Computed values

AlZnDy (space group P63/mmc) was studied in r2SCAN meta-GGA, where its Zn–Al nearest-neighbor distance equals 2.56 Å and its Dy–Zn nearest-neighbor distance equals 3.13 Å. Within r2SCAN meta-GGA, Ra3SiO5 (space group I4/mcm) is found to have a ΔHf of -3.02 eV per atom. Within r2SCAN meta-GGA, a ScC(111) slab (space group Pnma) is found to have an E_surf of 1.80 J/m^2. Within r2SCAN+rVV10, SnPu2Tl3Te6 (space group C2/m) is found to have a DOS(EF) of 0.30 per eV per atom. TaGaBa4O8 (space group Cmmm) (at 600 K) was studied in r2SCAN meta-GGA, where its phonon frequency below which 50% of the heat is carried for a grain size of 100 nm equals 63 cm⁻¹ and its phonon frequency below which 90% of the heat is carried for a grain size of 100 nm equals 331 cm⁻¹. Within r2SCAN+rVV10, C6H5CuN4O2S (space group P21/c) is found to have a rate of change of the band gap with pressure of -23.2 meV/GPa, a calculated ∂Eg/∂(ln V) of 0.36 eV, a calculated volume deformation potential of the minimum direct band gap of -0.40 eV and a B of 15.5 GPa. ordered Ba0.5Ca0.5Te (space group R-3m) (at 600 K) was studied in r2SCAN+rVV10, where its phonon frequency below which 50% of the heat is carried for a grain size of 100 nm equals 52 cm⁻¹ and its phonon frequency below which 90% of the heat is carried for a grain size of 100 nm equals 92 cm⁻¹. VYSrBaO6 (space group I-4) was studied in DD-PBE0, where its calculated minimum direct band gap equals 3.028 eV. ordered SnS0.4Se0.4Te0.2 (space group R3m) (+0.8% biaxial strain in the (10-10) plane) was studied in HSE06 hybrid DFT, where its calculated minimum direct band gap equals 0.289 eV, its energy relative to the unstrained structure equals 0.575 meV atom⁻¹ and its mean biaxial stress (tension positive) equals 0.430 GPa. Within r2SCAN meta-GGA, RhSnTe (space group P21/c) (at 300 K) is found to have a phonon frequency below which 50% of the heat is carried of 53 cm⁻¹ and a phonon frequency below which 90% of the heat is carried of 124 cm⁻¹. Within r2SCAN with HSE06 band edges, the point defect H_i in AlY3O6 (space group Cmc21) (in the growth that favours it most) is found to have a formation energy ΔEf with the Fermi level at the center of the bandgap of 1.38 eV. Mg vacancy in MgInAlTe4 (space group I-4) was studied in HSE06 hybrid DFT (remark: further charges may be stable), where its (+1/+2) double donor level above the valence band equals 0.05 eV, its (+1/+2) double donor level below the conduction band equals 2.13 eV, its (0/+1) donor level above the valence band equals 0.29 eV, its (0/+1) donor level below the conduction band equals 1.89 eV, its (-1/0) acceptor level above the valence band equals 0.66 eV and its (-1/0) acceptor level below the conduction band equals 1.52 eV. F on S's site in AgPS (space group Pnma) (in the growth that favours it most) was studied in r2SCAN with HSE06 band edges, where its defect formation energy of the +1 charge state for EF at the valence band edge equals 0.71 eV and its defect formation energy of the -1 charge state for EF at the valence band edge equals 1.75 eV. Zn6W (space group Fm-3m) was studied in r2SCAN meta-GGA, where its elastic constant C11 equals 163 GPa, its elastic constant C12 equals 91.9 GPa and its elastic constant C44 equals 81.3 GPa. MgO-doped SiO2 glass (23 mol% MgO) was studied in r2SCAN+rVV10 (remark: a learned potential made the glass), where its dens. equals 2.32 g/cm3. CrCu2Rb2Te4 (space group C2/m) was studied in r2SCAN+rVV10, where its atomic volume equals 28.0 Å^3/atom.